Simulation summary

Al2Ca5Si2N8 (space group No. 60) | DFT-r2SCAN | constant-volume heat capacity at 50 K: 27 J/(mol K) | constant-volume heat capacity at 100 K: 109 J/(mol K) | constant-volume heat capacity at 200 K: 231 J/(mol K) | constant-volume heat capacity at 298 K: 301 J/(mol K) | constant-volume heat capacity at 600 K: 382 J/(mol K) | constant-volume heat capacity at 1000 K: 408 J/(mol K)